First-principles data

Within r2SCAN meta-GGA, trigonal OsInBaO₆ [P312] is found to have a field gradient Vzz (Ba) of 0.98 ×10²¹ V/m², a field gradient's asymmetry (Ba) of 0.01, a quadrupole coupling size (Ba) of 5.60 MHz, a highest NQR line (Ba) of 2.80 MHz, a field gradient Vzz (In) of 4.62 ×10²¹ V/m² and a field gradient's asymmetry (In) of 0.14.

Within r2SCAN meta-GGA, rhombohedral CuRh₂Sc₄ [R3̄m] is found to have a field gradient Vzz (Cu) of -0.14 ×10²¹ V/m², a field gradient's asymmetry (Cu) of 0.00, a quadrupole coupling size (Cu) of 0.736 MHz and a highest NQR line (Cu) of 0.368 MHz.

Within r2SCAN meta-GGA, C14 Laves phase Cd₂Ca is found to have a field gradient Vzz (Ca) of 0.51 ×10²¹ V/m², a field gradient's asymmetry (Ca) of 0.00, a quadrupole coupling size (Ca) of 0.506 MHz and a highest NQR line (Ca) of 0.108 MHz.

Within r²SCAN+rVV10, hexagonal Zr₂At₃Br₃ [P6̄2m] is found to have a field gradient Vzz (Br) of -9.52 ×10²¹ V/m², a field gradient's asymmetry (Br) of 0.75, a quadrupole coupling size (Br) of 71.1 MHz and a highest NQR line (Br) of 38.7 MHz.

SrAgP2O7 [P21/c] was studied in r2SCAN meta-GGA, where its field gradient Vzz (Ag) equals -8.50 ×10²¹ V/m², its field gradient's asymmetry (Ag) equals 0.14, its field gradient Vzz (Sr) equals 1.87 ×10²¹ V/m², its field gradient's asymmetry (Sr) equals 0.58, its quadrupole coupling size (Sr) equals 13.8 MHz and its highest NQR line (Sr) equals 2.23 MHz.

tetragonal Cu₄Pd₅Mo [P4/mmm] was studied in r2SCAN meta-GGA, where its field gradient Vzz (Mo) equals 0.48 ×10²¹ V/m², its field gradient's asymmetry (Mo) equals 0.00, its quadrupole coupling size (Mo) equals 0.256 MHz and its highest NQR line (Mo) equals 0.077 MHz.

Within r²SCAN+rVV10, orthorhombic TaCuK₂S₄ [Fddd] is found to have a field gradient Vzz (S) of 4.65 ×10²¹ V/m², a field gradient's asymmetry (S) of 0.13, a quadrupole coupling size (S) of 7.81 MHz and a highest NQR line (S) of 3.92 MHz.

monoclinic Bi₄ScPaSr₂ [P2/m] was studied in r²SCAN+rVV10, where its field gradient Vzz (Sc) equals -0.067 ×10²¹ V/m², its field gradient's asymmetry (Sc) equals 0.65, its quadrupole coupling size (Sc) equals 0.358 MHz and its highest NQR line (Sc) equals 0.073 MHz.